Simulation summary

Task: estimate the r²SCAN result for CuAuInAlTe4 (I-4, tetragonal) (temperature: 300).
Answer: c-axis κ_lat at 300 K from first-principles Boltzmann transport (r²SCAN) 0.51 W/(m·K)

Q: What does r²SCAN give for AcRhC2 (P4_1, tetragonal) (temperature: 300)?
A: The c-axis κ_lat at 300 K from first-principles Boltzmann transport (r²SCAN) is 8.73 W/(m·K).

Q: What does r2SCAN+rVV10 give for W2SiSe2S4 (P-3m1, trigonal) (temperature: 300)?
A: The c-axis κ_lat at 300 K from first-principles Boltzmann transport (r²SCAN) is 0.86 W/(m·K).